First-principles data

FeSi-type ruthenium monosilicide (-1% biaxial strain in the (111) plane) was studied in GAM, where its lowest optical phonon frequency at Γ (imaginary shown as negative) equals 184.7 cm^-1.
Within LDA, ordered Ba0.5Sr0.5O2 (space group Cmmm) is found to have a lowest optical phonon frequency at Γ (imaginary shown as negative) of -121.4 cm^-1, an average electronic part of the relative permittivity of 3.576 and a long-wavelength index of refraction (isotropic average) of 1.891.
Cu2HgGeS2Se2 (space group C2) was studied in PET-OMat-S+D3(BJ) (machine-learned potential), where its lowest optical phonon frequency at Γ (imaginary shown as negative) equals 32.28 cm^-1.
BaAl2Si2O8 (space group P-3) was studied in PBEsol, where its lowest optical phonon frequency at Γ (imaginary shown as negative) equals 82.92 cm^-1.